Calculated properties

DFT (r2SCAN) gives orthorhombic Pb<sub>4</sub>Gd<sub>3</sub>Li<sub>4</sub> (space group Immm, #71) a magnetic moment of 0.00 μB/formula unit. DFT-LDA predicts that monoclinic MnCr<sub>3</sub>Te<sub>4</sub> (space group P2/m, #10) (remark: another spin order may be lower) has a magnetic moment of 13.85 μB/formula unit. DFT (r2SCAN) gives trigonal Ga<sub>2</sub>Ti<sub>6</sub>C<sub>5</sub> (space group P-3m1, #164) a magnetic moment of 0.00 μB/formula unit. hybrid DFT (HSE06) predicts that rhombohedral AgDySe<sub>2</sub> (space group R-3m, #166) (remark: another spin order may be lower) has a magnetic moment of 5.00 μB/formula unit. r2SCAN+U predicts that NiHfO3 (space group R-3) has a magnetic moment of 0.00 μB/formula unit. DFT (r2SCAN) gives monoclinic CuSrAsF<sub>7</sub> (space group P2<sub>1</sub>/m, #11) a magnetic moment of 0.00 μB/formula unit. DFT (r2SCAN) gives monoclinic AuSrO<sub>2</sub> (space group C2/m, #12) a magnetic moment of 0.00 μB/formula unit. PBE+D3(BJ) predicts that tetragonal CoS (space group P4/nmm, #129) has a magnetic moment of 0.39 μB/formula unit. hybrid DFT (HSE06) gives monoclinic CuAgO<sub>2</sub> (space group C2/m, #12) a magnetic moment of 0.00 μB/formula unit. DFT (r2SCAN) predicts that ε-Fe<sub>3</sub>C has a magnetic moment of 6.99 μB/formula unit. DFT (r2SCAN) gives monoclinic Ca<sub>2</sub>SrCl<sub>6</sub> (space group C2/c, #15) a magnetic moment of 0.00 μB/formula unit. hybrid DFT (HSE06) gives trigonal Ba<sub>2</sub>RaPo<sub>3</sub>O<sub>9</sub> (space group P-3m1, #164) a magnetic moment of 0.00 μB/formula unit. DFT (r2SCAN) gives CuGeAsS (space group Pca21) a magnetic moment of 0.00 μB/formula unit. DFT (r2SCAN) gives tetragonal Mg<sub>3</sub>B<sub>2</sub>N<sub>4</sub> (space group P4<sub>2</sub>/nnm, #134) a magnetic moment of 0.00 μB/formula unit. PBE+U gives orthorhombic Ni<sub>2</sub>SrBa<sub>2</sub>O<sub>5</sub> (space group Immm, #71) a magnetic moment of 0.00 μB/formula unit. vdW-DF-cx predicts that monoclinic Sb<sub>4</sub>O<sub>16</sub>NP<sub>3</sub> (space group Cm, #8) has a magnetic moment of 0.00 μB/formula unit.